Computed values

r2SCAN meta-GGA predicts that Ca$_6$Rh$_2$N (P2$_1$/c) has an electrons per atom (filled shells, Rh 4d) of 9.1, a band centre from the Fermi level (filled shells, Rh 4d) of -1.59 eV, an electrons per atom (filled shells, N 2p) of 4.9 and a band centre from the Fermi level (filled shells, N 2p) of -2.32 eV.
r2SCAN meta-GGA gives the (001) surface of Sc5GeTe4 (I4/m) a work function of 3.38 eV.